{"compound": "Hf₃Lu₂O₁₂Sc₂", "space_group": "P1̄, triclinic", "method": "r²SCAN", "volume of the unit cell [Å³]": 230.8, "number of atoms in the cell": 19, "volume per atom [Å³]": 12.15}
{"compound": "Al₂CaH₈", "space_group": "P2₁/c, monoclinic", "method": "HSE", "volume of the unit cell (22 atoms) [Å³]": 215.6, "volume per atom [Å³]": 9.800}
{"compound": "Hg₂Mg₂SSeTe₂", "space_group": "Pmm2, orthorhombic", "method": "PW91", "volume of the unit cell [Å³]": 503.8, "number of formula units Z": 2, "volume per atom [Å³]": 31.49}
{"compound": "Ga₂N₄ZnZr", "space_group": "P3m1, trigonal", "method": "r²SCAN", "volume of the unit cell (Z = 1) [Å³]": 94.72}
{"compound": "CaMg₅O₁₂W₂", "space_group": "P1̄, triclinic", "method": "r²SCAN", "volume of the unit cell (Z = 1) [Å³]": 217.8}
{"compound": "AsIn₂P", "space_group": "R3m, rhombohedral", "method": "r²SCAN", "volume of the unit cell (hexagonal axes) [Å³]": 650.4, "number of formula units Z": 6, "volume per atom [Å³]": 27.10}
{"compound": "ordered Zr₀.₂₅Ti₀.₇₅N", "space_group": "C2/m, monoclinic", "method": "GGA-PBEsol", "volume of the unit cell [Å³]": 159.4, "number of atoms in the cell": 16, "volume per atom [Å³]": 9.959}
{"compound": "Pd4Pt4In", "space_group": "I4/mmm", "method": "r²SCAN", "volume of the unit cell [Å³]": 278.5, "number of formula units Z": 2, "volume per atom [Å³]": 15.47}